1. SrMgCd [P-62m]: r2SCAN (remark: the magnetic order is undecided) largest atomic moment 0.03 μB, magnetisation 0.02 T, size of the spin polarisation at Fermi level 8 %
2. La2PbS4 [I-42d]: r2SCAN+rVV10 density 6.04 g/cm³, energy above competing phases 4 meV/atom, cohesive energy 5.41 eV/atom
3. Sr2GeSe4 [Ama2]: r2SCAN+rVV10 change of the mean refractive index with pressure 29.31 10⁻³ per GPa, largest stress-optic coefficient 18.05 per TPa, largest acousto-optic figure of merit for longitudinal sound 35.63 10⁻¹⁵ s³/kg, largest Brillouin figure n⁷p²/ρv 822 10⁻⁹ m² s/kg
4. GaTi2 [P63/mmc], -1.5% isotropic strain within the (0001) plane: PBEsol resistivity from phonons at 300 K (in the basal plane) 70.71 μΩ cm, resistivity from phonons at 300 K (along c) 34.80 μΩ cm, electron-phonon coupling constant λ 0.562, electrons' mean free path at 300 K 2.228 nm
5. CoCdCl4 [C2/m], ultrathin sheet, 2 monolayers: rev-vdW-DF2 cleavage energy 0.22 J/m2
6. In3BN4 [P3m1]: PBE0@PBE calculated smallest direct gap 1.671 eV
7. TaW2BP2 [Amm2]: PBE density 12.62 g/cm³, energy above competing phases 65 meV/atom, cohesive energy 6.87 eV/atom, states at Fermi level 0.44 per eV per atom
8. BaAg2SnSe4 [I222]: PBEsol density 6.01 g/cm³, states at Fermi level 0.01 per eV per atom; vs experiment: density 5.941 g/cm³ (orthorhombic, X-ray density)
9. tungsten: PBEsol bulk modulus 326 GPa; vs experiment: bulk modulus 300 GPa (bcc, single crystal, 298 K, derived from measured single-crystal elastic constants)
10. strontium magnesium molybdate [I4/m]: r2SCAN electronic permittivity by r2SCAN 4.36
11. anti-Ruddlesden-Popper Sr4Sb2O [I4/mmm]: r2SCAN+rVV10 volume 30.2 Å³/atom
12. Al3As2Sb [I-4m2]: PET-OMAD-S (machine-learned potential) elastic constant C44 42.62 GPa, Poisson's ratio (Hill average) 0.273, Vickers hardness (empirical estimate) 4.877 GPa, longitudinal speed of sound in a polycrystal 5.135 km/s, transverse speed of sound in a polycrystal 2.869 km/s, elastic Debye temperature 325.8 K
13. MoAlF6 [Fm-3m]: PBE density 3.36 g/cm³, energy above competing phases 33 meV/atom, cohesive energy 4.94 eV/atom
14. YAu2 [I4/mmm], on the lattice of ScAu2: PBEsol lowest optical phonon at the zone centre (negative if imaginary) 116.2 cm⁻¹
15. HfUN2 [I41/amd]: r2SCAN (remark: the magnetic order is undecided) largest atomic moment 1.32 μB, magnetisation 0.39 T, size of the spin polarisation at Fermi level 7 %, lead of parallel spins over the best other order 1 meV per magnetic atom
16. IrAgTe2 [Fd-3m]: r2SCAN density 10.00 g/cm³, energy above competing phases 189 meV/atom, cohesive energy 3.70 eV/atom, states at Fermi level 0.41 per eV per atom